{"compound": "BaSi7N10", "space_group": "Pc, No. 7", "system": "La_Ba, in the growth environment that most promotes this defect", "method": "r²SCAN with HSE06 band edges", "remark": "further charges may be stable", "E_form at the VBM (q = +1) [eV]": -1.90}
{"compound": "GaTeCl", "space_group": "Pnnm, No. 58", "system": "Te_i, in the growth environment that most promotes this defect", "method": "r²SCAN+rVV10 with HSE06 band edges", "remark": "further charges may be stable", "E_form at the VBM (q = -2) [eV]": 6.56}
{"compound": "skutterudite IrAs3", "system": "C_As, in the growth environment that most promotes this defect", "method": "r²SCAN with HSE06 band edges", "E_form at the VBM (q = 0) [eV]": 3.56, "E_form at the VBM (q = -1) [eV]": 3.56}
{"compound": "Tl3Cu3Ta2S8", "space_group": "C2", "system": "S vacancy, site 4c at 0.17 1.0 0.93, in the growth that favours it most", "method": "r²SCAN+rVV10 with HSE06 band edges", "remark": "further charges may be stable", "E_form at the VBM (q = -4) [eV]": 13.02}